{"compound": "Ba2TiO4", "space_group": "P21/c", "method": "PBE0", "unit cell volume (Z = 4) [Å³]": 497.8, "volume per atom [Å³]": 17.78}
{"compound": "IrPTe", "space_group": "No. 61", "method": "HSE", "cell volume V (Z = 8) [Å³]": 446.5, "volume per atom [Å³]": 18.60}
{"compound": "Cs5K5Te2Se3", "space_group": "R3m", "method": "GGA-PBE", "volume of the unit cell (hexagonal axes, 45 atoms) [Å³]": 2196}
{"compound": "AlNbF8", "space_group": "No. 38", "method": "r2SCAN+rVV10", "cell volume [Å³]": 254.0, "number of formula units Z": 2}
{"compound": "Y3As2S", "space_group": "Immm", "method": "r²SCAN", "unit cell volume (12 atoms) [Å³]": 282.2}
{"compound": "MgPbSn4Se3S3", "space_group": "No. 10", "method": "GGA-PBEsol", "unit cell volume [Å³]": 295.0, "number of formula units Z": 1, "volume per atom [Å³]": 24.58}
{"compound": "La5TiIn2N2", "space_group": "No. 139", "method": "HISS", "cell volume V (Z = 2) [Å³]": 496.4}
{"compound": "Hf2ZrPt3Ni3Zn3", "space_group": "Imm2", "method": "SG4", "unit cell volume [Å³]": 357.5, "number of atoms in the cell": 24, "volume per atom [Å³]": 14.89}
{"compound": "Cd2Ga3Al3", "space_group": "No. 115", "method": "PET-MAD-S 1.6 (machine-learned potential)", "unit cell volume (8 atoms) [Å³]": 145.2, "volume per atom [Å³]": 18.16}
{"compound": "EuPtGe3", "space_group": "No. 107", "method": "GGA-PBE", "volume of the conventional unit cell [Å³]": 206.0, "number of atoms in the cell": 10}
{"compound": "HfMoO5", "space_group": "No. 107", "method": "GGA-PBEsol", "volume of the unit cell [Å³]": 265.6, "number of formula units Z": 2, "volume per atom [Å³]": 18.97}
{"compound": "Li3CuF6", "space_group": "No. 148", "method": "SevenNet-0 (machine-learned potential)", "volume of the conventional unit cell (hexagonal axes) [Å³]": 637.3, "number of formula units Z": 6}
{"compound": "CaLu2O4", "space_group": "No. 227", "method": "HSE", "unit cell volume [Å³]": 843.9, "number of atoms in the cell": 56}
{"compound": "DyCu2In", "space_group": "No. 225", "method": "r²SCAN", "unit cell volume (16 atoms) [Å³]": 283.7, "volume per atom [Å³]": 17.73}
{"compound": "V5Fe5Si6", "space_group": "Amm2", "method": "GGA-PBE", "unit cell volume [Å³]": 385.0, "number of formula units Z": 2, "volume per atom [Å³]": 12.03}
{"compound": "Ti3IrSi4", "space_group": "Pm", "method": "r²SCAN", "unit cell volume [Å³]": 115.1, "number of formula units Z": 1}
{"compound": "ScZn4As2", "space_group": "No. 136", "method": "r²SCAN", "volume of the conventional unit cell (14 atoms) [Å³]": 250.1, "volume per atom [Å³]": 17.86}
{"compound": "Na2Ta2Se3Te", "space_group": "Cm", "method": "SevenNet-l3i5 (machine-learned potential)", "volume of the conventional unit cell [Å³]": 352.5, "number of formula units Z": 2}
{"compound": "GeSiS4", "space_group": "No. 82", "method": "r2SCANh", "unit-cell volume [Å³]": 278.0, "number of formula units Z": 2}
{"compound": "tetragonal Mn2Sb", "space_group": "No. 129", "method": "rev-vdW-DF2", "volume of the unit cell [Å³]": 96.18, "number of atoms in the cell": 6, "volume per atom [Å³]": 16.03}
{"compound": "Ti2Cd", "space_group": "No. 139", "method": "r2SCAN+rVV10", "unit cell volume (6 atoms) [Å³]": 108.1}
{"compound": "C12H10Cl2ZnN2O4", "space_group": "No. 2", "method": "rVV10", "cell volume (31 atoms) [Å³]": 322.6}
{"compound": "Hf2AgCu", "space_group": "P4/mmm", "method": "GGA-PBEsol", "unit cell volume [Å³]": 69.90, "number of formula units Z": 1, "volume per atom [Å³]": 17.47}
{"compound": "BiGeSe3", "space_group": "No. 162", "method": "HSE06+D3", "unit cell volume [Å³]": 263.3, "number of formula units Z": 2}
{"compound": "Au4ZrS4", "space_group": "No. 121", "method": "r²SCAN", "unit-cell volume (18 atoms) [Å³]": 407.3, "volume per atom [Å³]": 22.63}
{"compound": "Nb5Co4Ru2Pt", "space_group": "Imm2", "method": "r²SCAN", "volume of the unit cell (24 atoms) [Å³]": 345.5}
{"compound": "TaNb2N3", "space_group": "P31m", "method": "r2SCAN+SOC", "cell volume V (Z = 2) [Å³]": 156.8}
{"compound": "Ag2SbTe", "space_group": "No. 38", "method": "r²SCAN", "unit-cell volume [Å³]": 191.8, "number of formula units Z": 2}
{"compound": "Lu3Mn2Pb2Ge", "space_group": "No. 63", "method": "GGA-PBE", "unit cell volume (Z = 4) [Å³]": 715.8, "volume per atom [Å³]": 22.37}
{"compound": "Sr2SeH2", "space_group": "No. 139", "method": "AM05", "volume of the unit cell (Z = 2) [Å³]": 198.8, "volume per atom [Å³]": 19.88}
{"compound": "Rb4PtP2", "space_group": "No. 12", "method": "r²SCAN", "unit cell volume [Å³]": 531.3, "number of formula units Z": 2}
{"compound": "Ba2CoPdN", "space_group": "P4/mmm", "method": "r²SCAN", "unit cell volume (5 atoms) [Å³]": 114.5, "volume per atom [Å³]": 22.90}